Calculated properties

Within PET-OMAD-S (machine-learned potential), the Ca-Ag-Ga compound CaAg5Ga [I-4m2] is found to have a modulus of rigidity (Hill average) of 24.09 GPa, a VRH-averaged elastic modulus E of 65.78 GPa, a single-crystal elastic constant C11 of 107.0 GPa, a single-crystal elastic constant C12 of 75.48 GPa, a single-crystal elastic constant C13 of 54.04 GPa and a single-crystal elastic constant C33 of 152.2 GPa. MgTi2Zr [P4mm] was studied in PET-MAD-S 1.6 (machine-learned potential), where its modulus of rigidity (Hill average) equals 27.77 GPa, its VRH-averaged elastic modulus E equals 73.88 GPa, its single-crystal elastic constant C11 equals 118.7 GPa, its single-crystal elastic constant C12 equals 31.42 GPa, its single-crystal elastic constant C13 equals 63.68 GPa and its single-crystal elastic constant C33 equals 100.4 GPa. PtSe (platinum selenide) [Fm-3m] was studied in SevenNet-l3i5 (machine-learned potential), where its modulus of rigidity (Hill average) equals 32.74 GPa, its VRH-averaged elastic modulus E equals 90.99 GPa, its single-crystal elastic constant C11 equals 220.7 GPa, its single-crystal elastic constant C12 equals 95.48 GPa, its single-crystal elastic constant C44 equals 20.56 GPa and its VRH Poisson's ratio equals 0.390. Within PET-OMAD-S (machine-learned potential), TiPtSi (titanium platinum silicide) [P-62m] is found to have a modulus of rigidity (Hill average) of 86.06 GPa, a VRH-averaged elastic modulus E of 223.9 GPa, a total energy with respect to the Pnma structure of 50.88 meV atom⁻¹, a VRH Poisson's ratio of 0.300, an aggregate compressional wave velocity V_P of 5.423 km/s and a polycrystalline shear wave velocity of 2.896 km/s. CaMgTi2O6 (calcium magnesium titanium oxide) [R3] was studied in r2SCAN, where its modulus of rigidity (Hill average) equals 79.32 GPa, its VRH-averaged elastic modulus E equals 204.2 GPa, its maximum phonon frequency at Γ (simulation cell) equals 745.2 cm^-1, its energy relative to the composition-weighted average of MgTiO3 and CaTiO3 in their R-3 forms equals 9.479 meV atom⁻¹, its VRH Poisson's ratio equals 0.287 and its aggregate compressional wave velocity V_P equals 8.330 km/s. Within PET-OMat-S (machine-learned potential), the Hf-Zr-Cr-Mo compound HfZrCr2Mo2 [Imm2] is found to have a modulus of rigidity (Hill average) of 59.54 GPa, a VRH-averaged elastic modulus E of 160.6 GPa, a maximum phonon frequency at Γ (simulation cell) of 336.1 cm^-1, an energy relative to the composition-weighted average of HfZrCr4 and HfZrMo4 in their F-43m forms of 19.66 meV atom⁻¹, a VRH Poisson's ratio of 0.348 and an aggregate compressional wave velocity V_P of 5.215 km/s. In2Al4P3Bi3 [P3m1] was studied in PET-OMAD-S (machine-learned potential), where its modulus of rigidity (Hill average) equals 18.49 GPa, its VRH-averaged elastic modulus E equals 49.67 GPa, its single-crystal elastic constant C11 equals 76.58 GPa, its single-crystal elastic constant C12 equals 39.88 GPa, its single-crystal elastic constant C13 equals 37.08 GPa and its single-crystal elastic constant C33 equals 95.70 GPa. GaIn5As2Sb4 [P3m1] was studied in SG4, where its modulus of rigidity (Hill average) equals 21.66 GPa, its VRH-averaged elastic modulus E equals 56.33 GPa, its single-crystal elastic constant C11 equals 79.60 GPa, its single-crystal elastic constant C12 equals 31.45 GPa, its single-crystal elastic constant C13 equals 27.91 GPa and its single-crystal elastic constant C33 equals 90.10 GPa. Within EAM (force field), Co2Ni [Pnma] is found to have a modulus of rigidity (Hill average) of 69.46 GPa, a VRH-averaged elastic modulus E of 184.5 GPa, a maximum phonon frequency at Γ (simulation cell) of 317.4 cm^-1, a VRH Poisson's ratio of 0.328, an aggregate compressional wave velocity V_P of 5.544 km/s and a polycrystalline shear wave velocity of 2.805 km/s. Within PET-OMat-S (machine-learned potential), Hg2Cd3S4Se [I-4m2] is found to have a modulus of rigidity (Hill average) of 16.61 GPa, a VRH-averaged elastic modulus E of 44.82 GPa, a single-crystal elastic constant C11 of 76.99 GPa, a single-crystal elastic constant C12 of 27.87 GPa, a single-crystal elastic constant C13 of 43.57 GPa and a single-crystal elastic constant C33 of 61.81 GPa. Within PBEsol, the Sc-Fe-Au compound Sc3Fe2Au [P4/mmm] is found to have a modulus of rigidity (Hill average) of 49.52 GPa, a VRH-averaged elastic modulus E of 131.3 GPa, a single-crystal elastic constant C11 of 217.7 GPa, a single-crystal elastic constant C12 of 70.29 GPa, a single-crystal elastic constant C13 of 97.10 GPa and a single-crystal elastic constant C33 of 168.0 GPa. Within PET-OMat-S (machine-learned potential), the La-Ni-Ga compound La2NiGa3 [Pmm2] is found to have a modulus of rigidity (Hill average) of 27.37 GPa, a VRH-averaged elastic modulus E of 71.91 GPa, a VRH Poisson's ratio of 0.314, an aggregate compressional wave velocity V_P of 3.883 km/s, a polycrystalline shear wave velocity of 2.023 km/s and a θ_D from the mean sound velocity of 238.4 K. the Ni-In-Ag compound Ni3In2Ag [P6/mmm] was studied in MACE-MPA-0 (machine-learned potential), where its modulus of rigidity (Hill average) equals 34.08 GPa, its VRH-averaged elastic modulus E equals 91.20 GPa, its single-crystal elastic constant C11 equals 135.6 GPa, its single-crystal elastic constant C12 equals 83.14 GPa, its single-crystal elastic constant C13 equals 55.97 GPa and its single-crystal elastic constant C33 equals 184.0 GPa. Within PET-OMAD-S (machine-learned potential), Hg2ZnS2Se [C2] is found to have a modulus of rigidity (Hill average) of 14.02 GPa, a VRH-averaged elastic modulus E of 36.12 GPa, a VRH Poisson's ratio of 0.288, an aggregate compressional wave velocity V_P of 2.494 km/s, a polycrystalline shear wave velocity of 1.360 km/s and a θ_D from the mean sound velocity of 160.5 K. NaSrP (sodium strontium phosphide) [R-3m] was studied in PET-OMat-S (machine-learned potential), where its modulus of rigidity (Hill average) equals 18.68 GPa, its VRH-averaged elastic modulus E equals 46.69 GPa, its single-crystal elastic constant C11 equals 59.06 GPa, its single-crystal elastic constant C12 equals 16.85 GPa, its single-crystal elastic constant C13 equals 18.39 GPa and its single-crystal elastic constant C33 equals 54.17 GPa. Sc3C2 [R-3m] was studied in MACE-MPA-0 (machine-learned potential), where its modulus of rigidity (Hill average) equals 19.11 GPa, its VRH-averaged elastic modulus E equals 52.28 GPa, its single-crystal elastic constant C11 equals 176.7 GPa, its single-crystal elastic constant C12 equals 51.90 GPa, its single-crystal elastic constant C13 equals 31.14 GPa and its single-crystal elastic constant C33 equals 73.94 GPa. Sr2AgO2I [R-3m] was studied in SevenNet-l3i5 (machine-learned potential), where its modulus of rigidity (Hill average) equals 17.00 GPa, its VRH-averaged elastic modulus E equals 45.54 GPa, its single-crystal elastic constant C11 equals 74.85 GPa, its single-crystal elastic constant C12 equals 36.52 GPa, its single-crystal elastic constant C13 equals 28.42 GPa and its single-crystal elastic constant C33 equals 88.21 GPa. the Ti-Mn-Fe-Ni compound Ti10Mn8FeNi [I4/mmm] was studied in MACE-MPA-0 (machine-learned potential), where its modulus of rigidity (Hill average) equals 70.08 GPa, its VRH-averaged elastic modulus E equals 184.2 GPa, its single-crystal elastic constant C11 equals 254.7 GPa, its single-crystal elastic constant C12 equals 145.2 GPa, its single-crystal elastic constant C13 equals 96.94 GPa and its single-crystal elastic constant C33 equals 296.7 GPa. CuZrP2 [P4/nmm] was studied in MACE-MPA-0 (machine-learned potential), where its modulus of rigidity (Hill average) equals 59.00 GPa, its VRH-averaged elastic modulus E equals 155.3 GPa, its single-crystal elastic constant C11 equals 241.5 GPa, its single-crystal elastic constant C12 equals 99.61 GPa, its single-crystal elastic constant C13 equals 97.55 GPa and its single-crystal elastic constant C33 equals 202.0 GPa. Zn3MgSTe3 [Pmm2] was studied in PET-OMAD-S (machine-learned potential), where its modulus of rigidity (Hill average) equals 19.91 GPa, its VRH-averaged elastic modulus E equals 52.48 GPa, its maximum phonon frequency at Γ (simulation cell) equals 283.3 cm^-1, its VRH Poisson's ratio equals 0.318, its aggregate compressional wave velocity V_P equals 3.888 km/s and its polycrystalline shear wave velocity equals 2.007 km/s. Within PET-OMat-S (machine-learned potential), Zr2WTi2C5 [R3m] is found to have a modulus of rigidity (Hill average) of 174.5 GPa, a VRH-averaged elastic modulus E of 424.8 GPa, a single-crystal elastic constant C11 of 481.1 GPa, a single-crystal elastic constant C12 of 132.3 GPa, a single-crystal elastic constant C13 of 143.2 GPa and a single-crystal elastic constant C33 of 453.9 GPa. the Ba-Mg-Ag-Au compound BaMgAg2Au3 [C2] was studied in MACE-MPA-0 (machine-learned potential), where its modulus of rigidity (Hill average) equals 24.18 GPa, its VRH-averaged elastic modulus E equals 64.42 GPa, its VRH Poisson's ratio equals 0.332, its aggregate compressional wave velocity V_P equals 3.038 km/s, its polycrystalline shear wave velocity equals 1.522 km/s and its θ_D from the mean sound velocity equals 181.4 K. Within MACE-MPA-0 (machine-learned potential), Sc2SbTe [R-3m] is found to have a modulus of rigidity (Hill average) of 35.52 GPa, a VRH-averaged elastic modulus E of 89.09 GPa, a single-crystal elastic constant C11 of 103.9 GPa, a single-crystal elastic constant C12 of 31.31 GPa, a single-crystal elastic constant C13 of 44.67 GPa and a single-crystal elastic constant C33 of 94.36 GPa. Hg2CdSTe2 [C222] was studied in Stillinger-Weber (force field) (remark: doubtful: it relaxed to a cell whose proportions differ from the given one's by over 8%), where its modulus of rigidity (Hill average) equals 7.39 GPa, its VRH-averaged elastic modulus E equals 20.87 GPa, its VRH Poisson's ratio equals 0.412, its aggregate compressional wave velocity V_P equals 2.526 km/s, its polycrystalline shear wave velocity equals 0.977 km/s and its θ_D from the mean sound velocity equals 107.8 K. the Y-Au-Zn compound Y3AuZn2 [P4/mmm] was studied in PET-OMat-S (machine-learned potential), where its modulus of rigidity (Hill average) equals 32.67 GPa, its VRH-averaged elastic modulus E equals 83.67 GPa, its single-crystal elastic constant C11 equals 97.13 GPa, its single-crystal elastic constant C12 equals 49.28 GPa, its single-crystal elastic constant C13 equals 45.54 GPa and its single-crystal elastic constant C33 equals 96.69 GPa. Within PET-OMat-S+D3(BJ) (machine-learned potential), MgHgZn2Te4 (magnesium mercury zinc telluride) [I-42m] is found to have a modulus of rigidity (Hill average) of 16.73 GPa, a VRH-averaged elastic modulus E of 44.41 GPa, a single-crystal elastic constant C11 of 54.62 GPa, a single-crystal elastic constant C12 of 36.00 GPa, a single-crystal elastic constant C13 of 36.22 GPa and a single-crystal elastic constant C33 of 59.78 GPa. Within PET-MAD-S 1.6 (machine-learned potential), FrLaO2 (francium lanthanum oxide) [P63/mmc] is found to have a modulus of rigidity (Hill average) of 30.84 GPa, a VRH-averaged elastic modulus E of 81.36 GPa, a single-crystal elastic constant C11 of 148.7 GPa, a single-crystal elastic constant C12 of 61.88 GPa, a single-crystal elastic constant C13 of 37.28 GPa and a single-crystal elastic constant C33 of 115.2 GPa. Within SevenNet-l3i5 (machine-learned potential), Ni [Fm-3m] is found to have a modulus of rigidity (Hill average) of 85.90 GPa, a VRH-averaged elastic modulus E of 227.6 GPa, a single-crystal elastic constant C11 of 282.9 GPa, a single-crystal elastic constant C12 of 183.3 GPa, a single-crystal elastic constant C44 of 123.8 GPa and a VRH Poisson's ratio of 0.325. In experiments on it, the shear modulus is 78 GPa (approximate), the Young's modulus is 210 GPa (approximate), the C11 is 244 GPa (fcc, single crystal), the C12 is 147.3 GPa (single crystal, 293 K, adiabatic), the C44 is 124 GPa (cubic, single crystal, 298 K, adiabatic) and the Poisson's ratio is 0.306 (hard temper). Zn3HgSeTeS2 [Pmm2] was studied in Stillinger-Weber (force field), where its modulus of rigidity (Hill average) equals 29.40 GPa, its VRH-averaged elastic modulus E equals 78.56 GPa, its maximum phonon frequency at Γ (simulation cell) equals 429.5 cm^-1, its energy relative to the composition-weighted average of HgZn3SeTe3 and HgZn3SeS3 in their Pmm2 forms equals 9.613 meV atom⁻¹, its VRH Poisson's ratio equals 0.336 and its aggregate compressional wave velocity V_P equals 4.527 km/s. the Hf-Co-Cu compound Hf3Co3Cu4 [P3m1] was studied in PET-OMat-S (machine-learned potential), where its modulus of rigidity (Hill average) equals 24.99 GPa, its VRH-averaged elastic modulus E equals 69.80 GPa, its single-crystal elastic constant C11 equals 125.3 GPa, its single-crystal elastic constant C12 equals 93.24 GPa, its single-crystal elastic constant C13 equals 99.10 GPa and its single-crystal elastic constant C33 equals 213.2 GPa. the Ni-Ag-Al compound NiAg4Al5 [P3m1] was studied in EAM (force field) (remark: doubtful: it relaxed to a cell whose proportions differ from the given one's by over 8%), where its modulus of rigidity (Hill average) equals 30.24 GPa, its VRH-averaged elastic modulus E equals 82.10 GPa, its single-crystal elastic constant C11 equals 153.7 GPa, its single-crystal elastic constant C12 equals 84.99 GPa, its single-crystal elastic constant C13 equals 61.34 GPa and its single-crystal elastic constant C33 equals 145.4 GPa. Sc4TiNi5 [P4/mmm] was studied in MACE-MPA-0 (machine-learned potential), where its modulus of rigidity (Hill average) equals 42.58 GPa, its VRH-averaged elastic modulus E equals 113.3 GPa, its single-crystal elastic constant C11 equals 176.2 GPa, its single-crystal elastic constant C12 equals 81.06 GPa, its single-crystal elastic constant C13 equals 80.26 GPa and its single-crystal elastic constant C33 equals 168.7 GPa.